DFT results

Calculations on orthorhombic KNa2BO3 [Pmmn] with r2SCAN yield a hole mass (along a) of 1.9 m_e, a hole mass (along c) of 2.1 m_e and a hole mass (along b) of 11 m_e.
Calculations on monoclinic SrSn2S3 (strontium tin sulfide) [P21/c] with r2SCAN+rVV10 yield an electron mass (normal to the bc plane) of 0.16 m_e, an electron mass (along b) of 0.80 m_e and an electron mass (along c) of 1.3 m_e.
Calculations on orthorhombic intermetallic ZrCuAl [Imma] with HSE06 yield a density of states within about 0.2 eV of the Fermi level of 0.402 states/eV per atom, a spin polarisation near the Fermi level of -2.41 % and a largest spin moment on one atom of 0.787 μB.
With r2SCAN+rVV10, we obtain for triclinic C10H4O4Pb [P-1] an electron mass (at 8° from [1−11]) of 2.6 m_e, an electron mass (at 27° from [10−1]) of 6.5 m_e and an electron mass (at 14° from [011]) of 13 m_e.
With r2SCAN, we obtain for orthorhombic intermetallic Ti3W13 [Amm2] a shear modulus of 120 GPa and a Young's modulus of 315 GPa.
With r2SCAN+U, we obtain for β-copper(II) diphosphate [C2/m] a largest spin moment within a sphere of 0.76 μB.
With r2SCAN+rVV10, we obtain for rhombohedral PtBi2Te (platinum bismuth telluride) [R-3m] a width of hyperbolic range of 0.00 eV and a mean interband ε2 from 800 to 2500 nm of 41.
With r2SCAN, we obtain for β-molybdic anhydride [P21/c] an elastic constant (C11) of 85.1 GPa, an elastic constant (C12) of 10.1 GPa, an elastic constant (C13) of 25.4 GPa, an elastic constant (C22) of 67.9 GPa, an elastic constant (C23) of -19.0 GPa and an elastic constant (C33) of 171 GPa.
With r2SCAN, we obtain for tetragonal ZnBe2S3 (zinc beryllium sulfide) [I-4m2] (temperature: 300, grain: 20) a lattice thermal conductivity along c at 300 K by the Boltzmann equation in r2SCAN of 18.04 W/(m K).
Calculations on tetragonal dimanganese arsenide [P4/nmm] with LDA yield a magnetic moment of 1.91 μB/atom.
Calculations on glassy HfO2-doped Y2O3 (18.2 mol% HfO2) with r2SCAN with HSE06's shift (remark: a learned potential made the glass) yield a calculated Tauc gap of 5.337 eV and a refractive index at 633 nm of 1.996.
Calculations on hexagonal Zr6Al2P (zirconium aluminum phosphide) [P-62m] with r2SCAN yield a bulk modulus of 119 GPa.
Calculations on the (112) face of tetragonal YCu2Ge2 (yttrium copper germanide) [I4/mmm] with r2SCAN yield a work function of 4.35 eV.
With r2SCAN with HSE06's shift, we obtain for glassy HfO2-Ta2O5-SiO2 (37.1 mol% SiO2 and 19.8 mol% Ta2O5, balance HfO2) (remark: a learned potential made the glass) a calculated Tauc gap of 5.031 eV and a refractive index at 633 nm of 1.883.
With HSE06, we obtain for tetragonal intermetallic PdNiSn4 [P4/mmm] (at 2 GPa) a lowest optical phonon at the zone centre (negative if imaginary) of 76.78 cm⁻¹.
Calculations on tetragonal CaSnS2 (calcium tin sulfide) [P4/nmm] (started as Pmn21) with r2SCAN yield a formation energy of -1.41 eV/atom.
Calculations on trigonal KAgRhF6 (potassium silver rhodium fluoride) [P312] with r2SCAN yield a volume of 17.3 Å³/atom.
Calculations on a vanadium-on-Sc substitution in orthorhombic scandium orthotantalate [Pnc2] with HSE06 yield a transition level above valence band (+2/+1) of 1.64 eV, a transition level below conduction band (+2/+1) of 3.60 eV, a transition level above valence band (+1/0) of 2.49 eV, a transition level below conduction band (+1/0) of 2.75 eV, a transition level above valence band (0/-1) of 4.23 eV and a transition level below conduction band (0/-1) of 1.01 eV.
Calculations on monoclinic ordered Hg0.5Cd0.5Cl2 [C2/m] with r2SCAN+rVV10 yield an energy above hull of 16 meV/atom, a cohesive energy of 2.34 eV/atom, a density of 5.03 g/cm³ and a formation energy with spin-orbit coupling of -1.113 eV/atom.
Calculations on monoclinic Ca3Ac2UAs6 (calcium actinium uranium arsenide) [C2/m] with r2SCAN+rVV10 yield an energy above hull of 84 meV/atom, a cohesive energy of 4.61 eV/atom, a density of 6.21 g/cm³ and a formation energy with spin-orbit coupling of -1.402 eV/atom.
With r2SCAN, we obtain for cubic intermetallic MnNi4Au [F-43m] a field gradient Vzz (Mn) of 0.00 ×10²¹ V/m², a field gradient Vzz (Ni) of 1.66 ×10²¹ V/m², a field gradient's asymmetry (Ni) of 0.00, a quadrupole coupling size (Ni) of 6.51 MHz, a highest NQR line (Ni) of 3.25 MHz and a field gradient Vzz (Au) of 0.00 ×10²¹ V/m².
With r2SCAN+rVV10, we obtain for orthorhombic intermetallic CuBi [Pmma] a unscreened plasma energy of free electrons of 4.96 eV, a least unscreened plasma energy over polarisations of 2.11 eV, a lowest plasmon of 13.24 eV, a plasmonic quality −ε1/ε2 at 633 nm of 0.08, a sunlight absorbed by an opaque piece of 39 % and a daylight through a 10 nm film of 24 %.
With r2SCAN+U, we obtain for rhombohedral Rb4MnF6 (rubidium manganese fluoride) [R-3c] a bulk over shear modulus of 1.94, a longitudinal sound speed of 3.64 km/s, a transverse sound speed of 2.01 km/s, a mean sound speed of 2.24 km/s, a Debye temperature of 248 K and a minimum lattice thermal conductivity of 0.59 W/(m K).
With r2SCAN, we obtain for Rb3K3TeS2Se3 [R3] (+1.5% uniaxial strain along [1-100]) a lowest optical phonon at the zone centre (negative if imaginary) of 42.30 cm⁻¹.